First-principles data

Q: What does optB86b-vdW give for I1 Ir1 Se1 (#12)?
A: The mass per unit volume is 8.80 g/cm^3 and the E_compound − E_competing phases is 70 meV/atom.

Task: estimate the DFT (r2SCAN) result for Be3 Mn2 Ni1 (#194).
Answer: mass per unit volume 5.42 g/cm^3, E_compound − E_competing phases -58 meV/atom, cohesive energy per atom 4.09 eV/atom and density of states at the Fermi level 0.04 per eV per atom

Q: What does r²SCAN+U+rVV10 give for Co1 I10 Y6 (#2)?
A: The mass per unit volume is 5.02 g/cm^3 and the E_compound − E_competing phases is 2 meV/atom.

Task: estimate the r²SCAN+rVV10 result for Be3 O4 Sr1 (#190).
Answer: mass per unit volume 3.67 g/cm^3, E_compound − E_competing phases -4 meV/atom and cohesive energy per atom 6.16 eV/atom